Calculated properties

We ran r2SCAN on Cr2MnSe3S in Cm, #8 (at 300 K) and found that its a-axis lattice thermal conductivity is 2.8 W/m-K, its phonon thermal conductivity along b is 6.3 W/m-K and its lattice part of the thermal conductivity along c is 3.8 W/m-K.
When double perovskite OsLa2NaO6 (at 300 K) is calculated with r2SCAN, the a-axis lattice thermal conductivity is 3.4 W/m-K, the phonon thermal conductivity along b is 2.9 W/m-K and the lattice part of the thermal conductivity along c is 3.2 W/m-K.
When beta-iron selenide in P4/nmm, #129 (at 300 K) is calculated with r2SCAN+rVV10, the a-axis lattice thermal conductivity is 9.0 W/m-K, the phonon thermal conductivity along b is 9.0 W/m-K and the lattice part of the thermal conductivity along c is 1.5 W/m-K.
When ZnMnTeO6 in P-31c (at 300 K) is calculated with r2SCAN+U, the a-axis lattice thermal conductivity is 10 W/m-K, the phonon thermal conductivity along b is 10 W/m-K and the lattice part of the thermal conductivity along c is 5.0 W/m-K.
We ran r2SCAN+U on MnCa2SbO6 in P2_1/m, #11 (at 300 K) and found that its lattice thermal conductivity κ_L is 4.9 W/m-K, its monoisotopic lattice thermal conductivity is 4.9 W/m-K, its lattice thermal conductivity κ_L for 100 nm grains is 3.5 W/m-K, its thermal diffusivity α (lattice only) is 1.8 mm²/s, its C_V/V is 2.75 MJ/(m³ K) and its mode-heat-capacity-weighted average anharmonic linewidth as a percentage of frequency is 2.2.
We ran r2SCAN on samarium oxyfluoride in Pnma, #62 (at 300 K) and found that its a-axis lattice thermal conductivity is 1.9 W/m-K, its phonon thermal conductivity along b is 2.4 W/m-K and its lattice part of the thermal conductivity along c is 2.4 W/m-K.
We ran r2SCAN on olivine-type Mg2SiS4 in Pnma (at 300 K) and found that its lattice thermal conductivity κ_L is 4.7 W/m-K, its monoisotopic lattice thermal conductivity is 4.8 W/m-K, its lattice thermal conductivity κ_L for 100 nm grains is 3.3 W/m-K, its thermal diffusivity α (lattice only) is 2.6 mm²/s, its C_V/V is 1.78 MJ/(m³ K) and its mode-heat-capacity-weighted average anharmonic linewidth as a percentage of frequency is 1.5.
When aluminum antimonate in Cmmm, #65 (at 300 K) is calculated with r2SCAN, the lattice thermal conductivity κ_L is 45 W/m-K, the monoisotopic lattice thermal conductivity is 45 W/m-K, the lattice thermal conductivity κ_L for 100 nm grains is 23 W/m-K, the thermal diffusivity α (lattice only) is 16 mm²/s, the C_V/V is 2.77 MJ/(m³ K) and the mode-heat-capacity-weighted average anharmonic linewidth as a percentage of frequency is 0.76.
We ran r2SCAN on MgBa2H6 in P-3m1, #164 (at 300 K) and found that its a-axis lattice thermal conductivity is 4.9 W/m-K, its phonon thermal conductivity along b is 4.9 W/m-K and its lattice part of the thermal conductivity along c is 6.2 W/m-K.
We ran r2SCAN on IrSc2O6 in P4_2/mnm, #136 (at 300 K) and found that its lattice thermal conductivity κ_L is 14 W/m-K, its monoisotopic lattice thermal conductivity is 14 W/m-K, its lattice thermal conductivity κ_L for 100 nm grains is 7.6 W/m-K, its thermal diffusivity α (lattice only) is 5.0 mm²/s, its C_V/V is 2.69 MJ/(m³ K) and its mode-heat-capacity-weighted average anharmonic linewidth as a percentage of frequency is 1.6.
When TiSnP2O8 in P2_1/m, #11 (at 600 K) is calculated with r2SCAN, the lattice thermal conductivity κ_L is 1.7 W/m-K, the monoisotopic lattice thermal conductivity is 1.7 W/m-K, the lattice thermal conductivity κ_L for 100 nm grains is 1.6 W/m-K, the thermal diffusivity α (lattice only) is 0.65 mm²/s, the C_V/V is 2.68 MJ/(m³ K) and the mode-heat-capacity-weighted average anharmonic linewidth as a percentage of frequency is 5.1.
When Cs2Cu2TiSe4 in P42/mcm (at 300 K) is calculated with r2SCAN+rVV10, the lattice thermal conductivity κ_L is 1.9 W/m-K, the monoisotopic lattice thermal conductivity is 1.9 W/m-K, the lattice thermal conductivity κ_L for 100 nm grains is 1.4 W/m-K, the thermal diffusivity α (lattice only) is 1.3 mm²/s, the C_V/V is 1.47 MJ/(m³ K) and the mode-heat-capacity-weighted average anharmonic linewidth as a percentage of frequency is 2.2.
We ran r2SCAN on perovskite dysprosium orthogallate (at 600 K) and found that its a-axis lattice thermal conductivity is 3.4 W/m-K, its phonon thermal conductivity along b is 3.7 W/m-K and its lattice part of the thermal conductivity along c is 3.7 W/m-K.
When ordered Ba0.75Sr0.25Te in Cmmm, #65 (at 600 K) is calculated with r2SCAN+rVV10, the a-axis lattice thermal conductivity is 2.8 W/m-K, the phonon thermal conductivity along b is 2.6 W/m-K and the lattice part of the thermal conductivity along c is 3.0 W/m-K.
When Zn2AlO2N in Cmc21 (at 600 K) is calculated with r2SCAN, the lattice thermal conductivity κ_L is 11 W/m-K, the monoisotopic lattice thermal conductivity is 11 W/m-K, the lattice thermal conductivity κ_L for 100 nm grains is 5.9 W/m-K, the thermal diffusivity α (lattice only) is 3.3 mm²/s, the C_V/V is 3.36 MJ/(m³ K) and the mode-heat-capacity-weighted average anharmonic linewidth as a percentage of frequency is 2.3.
When SrCo3P3O12 in Imma, #74 (at 300 K) is calculated with r2SCAN+U, the lattice thermal conductivity κ_L is 4.2 W/m-K, the monoisotopic lattice thermal conductivity is 4.2 W/m-K, the lattice thermal conductivity κ_L for 100 nm grains is 2.9 W/m-K, the thermal diffusivity α (lattice only) is 1.8 mm²/s, the C_V/V is 2.37 MJ/(m³ K) and the mode-heat-capacity-weighted average anharmonic linewidth as a percentage of frequency is 1.6.